Computed values

At the r2SCAN+rVV10 level, Ac1 K1 Te2 in R3̄m, rhombohedral shows a band center ε_5s − E_VBM of occupied Te states of -9.42 eV, an electron occupation of the 5p subshell per tellurium atom of 4.7 and a band center ε_5p − E_VBM of occupied Te states of -1.04 eV.
According to PET-OMat-S+D3(BJ) (machine-learned potential), Al4 In1 N5 in R3̄m, rhombohedral (under biaxial strain of -1.6% in the (0001) plane) has a strain energy of 9.304 meV/atom and an average in-plane normal stress (+ tensile, − compressive) of -10.46 GPa.
At the DFT (r2SCAN) level, Ir1 Nb1 Si1 in F4̄3m, cubic shows a K_0 of 219 GPa.
According to r2SCAN+rVV10, La2FeRhTe6 in P21/m has a ρ of 7.34 g/cm3, an energy relative to competing phases of 82 meV/atom, an atomization energy per atom of 4.47 eV per atom and a density of states at the Fermi level of 0.32 per eV per atom.
At the r2SCAN+rVV10 level, Ti₃Al(101̄0)/GaSb(110) (remark: this method failed a lab check: work of separation) shows a work of interfacial separation of 2.25 J/m^2.
According to DFT (r2SCAN), Ba3 Zn5 in C2/m, monoclinic has an average net Bader charge per Ba atom of 1.03 e and an average net Bader charge per Zn atom of -0.62 e.
According to DFT-PBEsol, As1 Be1 Rb1 in P6̄m2, hexagonal (remark: doubtful) has a hole effective mass (harmonic mean over directions) of 0.372 m₀.
At the hybrid DFT (HSE06) level, B on Mg's site next to Sc on Mg's site in MgO in Fm-3m (remark: B_Mg–Sc_Mg(-2) has rearranged away from the named sites; some electrons of B_Mg(-2) may be the host's own) shows a binding energy of the complex for Fermi level at the conduction band minimum (positive = bound) of 1.52 eV.
At the DFT (r2SCAN) level, FeRhCu in I4mm shows a mean atomic volume of 12.7 Å3/atom.
According to r2SCAN+rVV10, Al1 Br4 Cl6 H1 N3 P3 in P1̄, triclinic has a size of the H NMR quadrupolar coupling C_Q of 0.199 MHz and a highest pure quadrupole resonance frequency of hydrogen of 0.159 MHz.
According to PBEsol+SOC, Nb1 Ni1 Si2 in P4/nmm, tetragonal has a density of states within about 0.2 eV of the Fermi energy of 0.698 states/eV per atom, a maximum local spin moment of 0.137 μB and a maximum absolute m_orb over all atomic sites of 0.013 μB.
According to DFT (r2SCAN), Ag10 Ba1 Pd2 in Fmmm, orthorhombic has an electric field gradient (EFG) V_zz at barium nuclei of 2.48 ×10²¹ V/m², a Ba-site field-gradient asymmetry parameter of 0.99, a size of the Ba NMR quadrupolar coupling C_Q of 14.1 MHz, a highest pure quadrupole resonance frequency of barium of 8.14 MHz, an electric field gradient (EFG) V_zz at palladium nuclei of 6.31 ×10²¹ V/m² and a Pd-site field-gradient asymmetry parameter of 0.99.
At the r2SCAN+rVV10 level, Au(111) on a zircon-type ScPO₄(100) substrate shows a film–substrate separation of 2.49 angstrom.
According to DFT (r2SCAN), CsUO3F in P21/m has a vibrational Helmholtz free energy at 50 K of 49 meV/atom, a vibrational Helmholtz free energy at 100 K of 45 meV/atom, a vibrational Helmholtz free energy at 200 K of 27 meV/atom, a vibrational Helmholtz free energy at 298 K of 0.0 meV/atom, a vibrational Helmholtz free energy at 600 K of -121 meV/atom and a vibrational Helmholtz free energy at 1000 K of -339 meV/atom.
At the r2SCAN with HSE06 band edges level, a tantalum-on-lanthanum antisite defect (Ta_La) in monoclinic LaTaO₄ (remark: further charges may be stable) shows a charge-state transition level (2+/+) referenced to the VBM of 4.29 eV and a charge-state transition level (2+/+) under the CBM of 0.73 eV.
At the DFT (r2SCAN) level, Au2 Nb2 Rh1 in Immm, orthorhombic shows an electric field gradient (EFG) V_zz at niobium nuclei of 1.45 ×10²¹ V/m², a size of the Nb NMR quadrupolar coupling C_Q of 11.2 MHz, a highest pure quadrupole resonance frequency of niobium of 1.86 MHz, an electric field gradient (EFG) V_zz at rhodium nuclei of -3.17 ×10²¹ V/m² and a Rh-site field-gradient asymmetry parameter of 0.89.
According to DFT (r2SCAN), C1 Hf1 In1 Nb1 in P3̄m1, trigonal has a shear elastic modulus of 106 GPa, a modulus of elasticity in tension of 258 GPa, a Poisson's ratio ν of 0.22, a ρ of 9.92 g/cm3, a modulus of hydrostatic compression of 154 GPa and a Ranganathan–Ostoja-Starzewski anisotropy index of 0.02.
According to r2SCAN+rVV10, S4 Sc5 Si1 in I4/m, tetragonal has a K_0 of 101 GPa.
According to r2SCAN with HSE06 band edges, the scandium vacancy (V_Sc) in Ag1 Sc1 Se2 in P3̄m1, trigonal (in the growth limit that most favours this defect) (remark: further charges may be stable) has an energy of defect formation with the Fermi level at the gap centre of 0.16 eV.
According to r2SCAN+rVV10 shifted to the HSE06 gap, Bi1 Cd1 Cl6 Tl1 in P3̄1c, trigonal has a static refractive index n(0) of 1.95, a high-frequency dielectric constant of 3.80, a refractive index at 589 nm of 2.02, a long-wavelength birefringence of 0.017, a birefringence at a wavelength of 589 nm of 0.017 and an Abbe no. of 20.
At the r2SCAN+rVV10 with HSE06 band edges level, the gallium vacancy (V_Ga) in Al1 Ba1 Ga1 Te4 in P4/nbm, tetragonal (remark: further charges may be stable) shows a charge-state transition level (2+/+) referenced to the VBM of 0.33 eV, a charge-state transition level (2+/+) under the CBM of 1.34 eV, a charge-state transition level (+/-) referenced to the VBM of 0.74 eV and a charge-state transition level (+/-) under the CBM of 0.93 eV.
At the EAM (force field) level, Au6 Mg1 Pd1 in I4/mmm, tetragonal (under biaxial strain of -0.8% in the (001) plane) shows a strain energy of 0.555 meV/atom and an average in-plane normal stress (+ tensile, − compressive) of -0.672 GPa.
According to DFT (r2SCAN), Si2BP in I-42d (at 600 K) has a cubic anharmonic force as a percentage of the harmonic force at classical thermal displacements of 18, a percentage contribution of four-phonon processes to the scattering of heat-carrying phonons of 9 and a percentage of lattice thermal conductivity from wave-like tunnelling of 1.
At the HSE06 with spin–orbit coupling level, Ag9GaS6 in P1 shows an intrinsic thermopower at 600 K of -593 μV/K and an intrinsic thermopower at 900 K of -416 μV/K.
At the DFT (r2SCAN) level, BaLaAlO4 in P212121 (at 300 K) shows a lattice contribution to the thermal conductivity of 2.2 W m-1 K-1, a κ_lat without phonon-isotope scattering of 2.2 W m-1 K-1, a lattice thermal conductivity κ_L for 100 nm grains of 1.7 W m-1 K-1, a phonon thermal diffusivity of 1.0 mm²/s, an isochoric heat capacity Cv of 2.20 MJ/(m³ K) and a specific-heat-weighted anharmonic phonon linewidth in percent of frequency of 2.7.
According to hybrid DFT (HSE06), O6 Ru1 Sr3 in P1, triclinic has a computed minimum vertical gap between the valence and conduction bands of 0.55 eV.
At the r2SCAN+rVV10 level, SiSe in Cmc21 shows an a of 3.506 angstrom, a b lattice parameter of 14.04 angstrom, a cell length c of 3.965 angstrom, a ρ of 3.644 g/cm3, a mean nearest-neighbour distance of 2.302 angstrom and a mean nearest-neighbour (NN) distance of selenium for a coordination number of 2 of 2.302 angstrom.
At the r2SCAN+rVV10 level, C1 Te2 in Ibam, orthorhombic (under 6 GPa) shows a density of states within about 0.4 eV of the Fermi energy of 0.348 states/eV per atom.
At the DFT (r2SCAN) level, the Te3 Y2 (001) surface in Fddd, orthorhombic shows a surface energy of 0.40 J/m^2.
At the N12 level, AgCu2PS4 in I-42m shows a K_0 of 76 GPa.
At the hybrid DFT (HSE06) level, an aluminum–nitrogen defect pair (Al_Ge–N_O) in alpha-quartz GeO₂ (remark: Al_Ge–N_O(+2) has rearranged away from the named sites; the host may rearrange around Al_Ge–N_O(+2); the host may rearrange around N_O(+2)) shows a binding energy of the complex for Al_Ge⁰ + N_O²⁺ ⇌ (Al_Ge–N_O)²⁺ (positive = bound) of 2.15 eV.
At the r2SCAN+rVV10 level, a SnSb₂Te₄/Bi₂Te₂S heterobilayer (remark: unreliable, as it has next to no gap) shows an E_b of 14.86 meV Å⁻² and an interfacial distance of 3.587 angstrom.